r²SCAN+rVV10 predicts that KB5C (P4mm, #99) has a net moment per formula unit of 0.00 μB.
r²SCAN gives BeB7P8 (F-43m, #216) a magnetic moment per formula unit of 0.00 μB.
r²SCAN predicts that Pt2TiGe (Cmcm, #63) has a total magnetic moment per formula unit of 0.00 μB.
PBEsol gives MnCo4Ga5 (P4/mmm, #123) (remark: other calculations of this phase find no net moment) a net magnetic moment of 2.37 μB per formula unit.
PBEsol predicts that ZrCo2In (Immm, #71) (remark: another spin order may be lower) has a magnetic moment per formula unit of 1.02 μB.
r²SCAN gives CuZn2GaTe4 (I-42m, #121) a magnetic moment of 0.00 μB/formula unit.
r²SCAN+U gives KFe2OF5 (Immm, #71) a magnetic moment of 0.00 μB per formula unit.
r²SCAN+rVV10 gives KMg2InO4 (P2/m, #10) a magnetic moment of 0.00 μB per formula unit.
r²SCAN gives TiAuGa (P63/mmc, #194) a magnetic moment of 0.00 μB per formula unit.
LDA predicts that Ca2CrO4 (I4/mmm, #139) (remark: another spin order may be lower) has a net moment of 1.83 μB/formula unit.
r²SCAN+U gives LiTiF5 (C2/c, #15) a net moment of 0.00 μB/formula unit.
r²SCAN gives Zr4Os2In5 (P2/m) a total spin moment of 0.00 μB per formula unit.
r²SCAN gives CaLa2Bi2Te3 (I4/mmm, #139) a total spin moment of 0.00 μB/formula unit.
r²SCAN+U gives monoclinic Ni3(AsO4)2 a total magnetic moment per formula unit of 0.00 μB.
r²SCAN gives NaYTe2 (R-3m, #166) a total magnetic moment of 0.00 μB/formula unit.
r²SCAN predicts that Sr3ScInSb4 (C2) has a magnetic moment of 0.00 μB/formula unit.
N12 gives CoPd2Al3 (P4/mmm, #123) a total spin moment of 0.35 μB/formula unit.
r²SCAN predicts that LiOH (P4/nmm) has a magnetic moment of 0.00 μB per formula unit.
AM05+U gives FeAlF5 (Immm) (remark: other calculations of this phase find no net moment) a total magnetic moment per formula unit of 4.00 μB.
r²SCAN gives Er4Pd3Cu (Im-3m, #229) (remark: 4f moments left out) a net magnetic moment of 0.00 μB per formula unit.
OFR2 predicts that UIr3B2 (P6/mmm, #191) (remark: other calculations of this phase find no net moment) has a magnetic moment of 2.00 μB per formula unit.
r²SCAN gives BaNi3Ir2O12 (P-3, #147) a magnetic moment per formula unit of 0.00 μB.
r²SCAN+U gives Ni3FeSn2(PO4)6 (R3, #146) a magnetic moment of 2.00 μB per formula unit.
r²SCAN+U predicts that RbK2CoF6 (R-3m, #166) has a total magnetic moment per formula unit of 0.00 μB.
r²SCAN predicts that BaLu2PdO5 (P4/mbm) has a magnetic moment per formula unit of 0.00 μB.
r²SCAN+rVV10 gives Cs2SrH2F2 (I4/mmm, #139) a net magnetic moment of 0.00 μB/formula unit.
r²SCAN+U gives Mg4MnO5 (R-3m, #166) a magnetic moment of 0.00 μB/formula unit.
r²SCAN predicts that Sr2V3O9 (Cc, #9) has a magnetic moment of 0.00 μB/formula unit.
r²SCAN predicts that La2Al2Sn (Cmcm) (remark: the magnetic order is undecided) has a total spin moment per formula unit of 0.00 μB.
r²SCAN+D3 predicts that FeGe(OH)6 (P1, #1) (remark: D3 may have made this false) has a total spin moment per formula unit of 2.00 μB.
r²SCAN gives Y2ZrB6 (P6/mmm, #191) a net magnetic moment of 0.00 μB/formula unit.
r²SCAN+U gives Na5V3Cl12 (P-62m, #189) a magnetic moment of 8.0 μB/formula unit.